* Al₂AuAgTe₄ [I4̄2m, No. 121]: HSE06 computed Eg^dir 1.16 eV, bandgap calculated with spin–orbit coupling (SOC) 0.96 eV, computed lowest direct bandgap including spin-orbit interaction 0.96 eV
* PdRuTa₂ [P4/mmm, No. 123]: r2SCAN ε2^inter(3 eV) 17, ε2^inter(5 eV) 14
* Zn₅HgS₅Se [P3m1, No. 156]: PBEsol computed band gap 0.96 eV
* Ni₂TeO₃Cl₂ [P2₁/m, No. 11]: r2SCAN+U+rVV10 ΔEf -1.13 eV/atom
* Ni₂Si(101)/Ba₄As₂O(110) stack: r2SCAN+rVV10 smallest cross-interface atomic separation 2.33 Å, potential step due to the interface dipole 3.19 eV
* keatite (SiO₂) [P4₃2₁2, No. 96], (101) facet, SiO termination above O: r2SCAN E_surf 1.95 J/m^2; vs observed: SiO2 (amorphous): mean surface energy = 0.26 J/m² (296 K, total surface energy, anhydrous, heat of solution)
* SnInCa [P6₃mc, No. 186]: r2SCAN ΔEf -0.49 eV/atom
* CuNiCa₂ [R3m, No. 160]: r2SCAN+rVV10 C_abs/V of a small sphere in water (400–700 nm) 31 μm²/μm³, C_abs/V of a small sphere in water (700–1350 nm) 9.1 μm²/μm³